DFT (r2SCAN) gives NbZnAl2 [P4/mmm] a spectral extent of optical hyperbolicity of 0.00 eV and a mean imaginary part of the interband dielectric function from 800 to 2500 nm of 20. DFT (r2SCAN) predicts that B6FeY2 [Pbam, #55] has a mean atoms-in-molecules (AIM) basin volume for Y of 12.4 Å^3, a mean atoms-in-molecules (AIM) basin volume for Fe of 10.9 Å^3 and a mean atoms-in-molecules (AIM) basin volume for B of 9.5 Å^3. DFT (r2SCAN) predicts that Y3Cu4Ge2 [P-62m] has a ρλ along the worst axis of 21.2 ×10⁻¹⁶ Ω m². r2SCAN with the coupling to phonons gives GaPr4Se3 [Pm-3m, #221] a γ (r2SCAN, with SOC correction if any) of 5.00 mJ/(mol K²). r2SCAN+rVV10 gives Ca2ZrSe4 [Pbam] a modulus of rigidity (G) of 26.9 GPa, an elastic modulus (E) of 69.3 GPa, a Poisson coefficient of 0.29, a mass per unit volume of 4.50 g/cc, an incompressibility K of 54.3 GPa and a universal anisotropy index A^U of 0.52. DFT (r2SCAN) predicts that Al3GeRu4 [Pmmm, #47] has a free-carrier plasma energy without interband screening of 6.89 eV, a minimum unscreened ħω_p over polarizations of 6.58 eV, a first (lowest) plasmon energy of 23.25 eV, an absorptance averaged over the solar spectrum in the opaque limit of 38 %, a luminous transmittance of a 10 nm thick film of 54 % and a spectral extent of optical hyperbolicity of 0.00 eV. r2SCAN+rVV10 gives cubic TiN(100)/rock-salt MgO(100) (remark: this method failed a lab check: work of separation) an ideal work of separation (W_sep) of 2.51 J m⁻². r2SCAN's bands and phonons, by Fröhlich's formula predicts that chalcopyrite CuGaTe2 [I-42d] has a Fröhlich parameter max(α_e, α_h) with r²SCAN phonons of 0.2. r2SCAN+rVV10 with HSE06 band edges predicts that a Mg vacancy defect in Mg3Te4Zn [P-43m, #215] (under the most favorable growth conditions for the defect) (remark: further charges may be stable) has a defect formation energy with E_F halfway between the VBM and CBM of 1.38 eV. DFT (r2SCAN) predicts that FePt4W [P4/mmm, #123] (remark: metallic, and in good metals electrons carry most of the heat) has a K/μ of 2.58, a longitudinal wave velocity of 4.51 km s⁻¹, a shear sound velocity of 2.28 km s⁻¹, an average speed of sound of 2.55 km s⁻¹, a θ_D of 309 K and a minimum lattice thermal conductivity of 0.83 W/m·K. DFT (PBEsol) gives a Cd-for-Ga substitution (site 7 of 7) in As3Ga7P2Sb2 [P1, #1] (1 in every 14 substituted) a substitution energy E_sub of 0.74 eV. hybrid DFT (HSE06) gives a Sr-for-Hf substitution in HfO2 glass (remark: this method missed its lab check; a learned potential made the glass) a standard deviation of the vertical -1 → -2 trap level above the valence band edge, taken over sites of 0.28 eV. DFT (r2SCAN) gives Ga2RuSc4Zn [R-3m, #166] a volume-normalized absorption cross section of a small nanosphere in water (400–700 nm) of 13 μm²/μm³ and a volume-normalized absorption cross section of a small nanosphere in water (700–1350 nm) of 6.1 μm²/μm³. DFT (r2SCAN) gives ZrTi3Co4 [P4/mmm] a saturation magnetic polarisation J_s of 0.38 T and a spin polarization ratio at the Fermi level of 60 %. r2SCAN+rVV10 gives Bi3CeS8Tl4 [R-3m, #166] a net magnetization of 0.00 μB/atom. hybrid DFT (HSE06) gives K2NaScCl6 [P21/c] a calculated direct band gap of 5.78 eV and a calculated band gap in the presence of spin-orbit coupling of 5.76 eV. DFT (r2SCAN) predicts that AlNOSr [Pca2_1, #29] (evaluated at temperature T = 600 K) has a median mean free path of heat carriers of 3.1 nm, a median group velocity of heat-carrying phonons of 2.8 km s⁻¹ and a median lifetime of heat-carrying phonons of 1.4 ps. DFT (r2SCAN) predicts that a neutral Bi-on-Ta antisite in Ba2BiTaO6 [R-3] (40-atom cell, from the pure elements) has a formation enthalpy of 7.69 eV. DFT (r2SCAN) predicts that K2YbMoO4(PO4) [Ibca] has a Mo 4d PDOS per atom integrated over occupied states of 3.4, a Mo 4d-band center vs. VBM (occupied states) of -3.92 eV, a P 3p PDOS per atom integrated over occupied states of 1.0, a P 3p-band center vs. VBM (occupied states) of -4.89 eV, an O 2p PDOS per atom integrated over occupied states of 4.9 and an O 2p-band center vs. VBM (occupied states) of -2.38 eV. r2SCAN with spin–orbit coupling predicts that electrons in NaAlSiO4 [P213] has a Seebeck coefficient S at T = 600 K and doping concentration 1e+18 cm⁻³ of -498 μV K⁻¹, a Seebeck coefficient S at T = 600 K and doping concentration 1e+19 cm⁻³ of -302 μV K⁻¹ and a Seebeck coefficient S at T = 600 K and doping concentration 1e+20 cm⁻³ of -127 μV K⁻¹. DFT (PBEsol) gives Cr2Te4Ti [C2/m, #12] an electron-phonon coupling strength in the minority spin channel of 0.68 and a transport EPC parameter in the minority spin channel of 0.65. DFT (r2SCAN) gives kappa-phase FeMo4Zr9 an average on-site force constant of Zr of 118 N/m, an average on-site force constant of Mo of 161 N/m and an average on-site force constant of Fe of 98 N/m. r2SCAN with spin–orbit coupling gives MgBr2 [P-3m1] a r²SCAN energy gap with spin-orbit interaction of 5.07 eV. In experiments on it, the band gap is 8.2 eV. DFT (r2SCAN) predicts that InNbZr2 [P4/mmm, #123] has a Zr-site V_zz of 3.17 ×10²¹ V/m², a η_Q(Zr) of 0.99, a size of the Zr NMR quadrupolar coupling C_Q of 13.5 MHz, a highest Zr NQR frequency of 3.57 MHz, a Nb-site V_zz of -2.96 ×10²¹ V/m² and a η_Q(Nb) of 0.14. DFT (r2SCAN) gives CaLaRu2Sn2 [P4mm] an average volume per atom of 24.5 Å³/atom. DFT (r2SCAN) gives C3Cu3Mn4Y2 [C2/c, #15] a heat of formation of -0.17 eV atom⁻¹. r2SCAN+rVV10 predicts that orthorhombic Y3Ge4(001)/rock-salt KF(100) has a shortest interatomic distance across the interface of 2.24 angstrom and an interface dipole of 3.11 eV. DFT (LDA) gives Br3ClF4KRb3 [Amm2, #38] (remark: doubtful: it includes the strain energy of another functional's geometry) a heat of formation of -2.06 eV atom⁻¹. hybrid DFT (HSE06) gives the (101) surface of Ta5Fe [P4/mmm] (6.0 Å film) a work function of 3.70 eV. DFT (r2SCAN) predicts that Al2FeIr [Fm-3m, #225] has a free-carrier plasma energy without interband screening of 3.99 eV, a first (lowest) plasmon energy of 22.83 eV, a negative of the ratio of the real to the imaginary part of the permittivity at 633 nm of 0.08, an absorptance averaged over the solar spectrum in the opaque limit of 44 %, a luminous transmittance of a 10 nm thick film of 30 % and a mean imaginary part of the interband dielectric function from 800 to 2500 nm of 29. PBEsol+D3 gives CdLiSb [P6_3mc, #186] (remark: doubtful: the gap is so narrow that the bands may be crossed or inverted) a calculated smallest valence-to-conduction band gap at the same k-point of 0.082 eV. DFT (r2SCAN) gives Y2RhIn8 [P4/mmm] a mean atoms-in-molecules (AIM) basin volume for Y of 17.1 Å^3, a mean atoms-in-molecules (AIM) basin volume for Rh of 21.4 Å^3 and a mean atoms-in-molecules (AIM) basin volume for In of 25.3 Å^3.